Simulation summary

At the HSE06+D3(BJ) level, BaRuAs [P4/nmm] shows a volume of the unit cell of 158.9 Å³ and a number of atoms in the cell of 6. According to r2SCAN, FePd5 [Cmmm] has a volume of the unit cell of 174.8 Å³ and a number of atoms in the cell of 12. At the PBE level, DyTbMn₈C₂ [P6/mmm] shows a volume of the unit cell of 156.1 Å³ and a number of formula units Z of 1. According to r2SCAN, Y₃CuO [Cmcm] has a volume of the unit cell of 407.7 Å³ and a number of atoms in the cell of 20. At the r2SCAN level, HfMoCo4ZnAl [P4/mmm] shows a volume of the unit cell of 105.0 Å³, a number of atoms in the cell of 8 and a volume per atom of 13.13 Å³. At the HSE06 level, Hg4As5P3 [P1] shows a volume of the unit cell (12 atoms) of 310.1 Å³ and a volume per atom of 25.84 Å³. According to r2SCAN+U, Ba₂CrTcO₆ [P6₃mc] has a volume of the unit cell (Z = 2) of 269.0 Å³. According to HSE06, MgAl2O4 spinel [Fd-3m] has a volume of the unit cell of 527.0 Å³ and a number of formula units Z of 8.